r2SCAN predicts that Mn2Pd8Sn (C2/m) has a states at the Fermi level of 0.34 per eV per atom.
r2SCAN gives Y2Ti4Zn3N3 (C2/c) a states at the Fermi level of 0.39 per eV per atom.
r2SCAN gives Eu3SiO6 (Cmc21) a states at the Fermi level of 0.99 per eV per atom.
r2SCAN predicts that Nb4CN (C2/m) has a states at the Fermi level of 0.44 per eV per atom.
r2SCAN predicts that Sn4Cu2Pt (R-3m) has a states at the Fermi level of 0.35 per eV per atom.
r2SCAN gives PtBa8P2 (C2/m) a states at the Fermi level of 0.47 per eV per atom.
r2SCAN predicts that SnNiGe (Pnma) has a states at the Fermi level of 0.37 per eV per atom.
r2SCAN predicts that In2AuAg5 (Pbam) has a states at the Fermi level of 0.27 per eV per atom.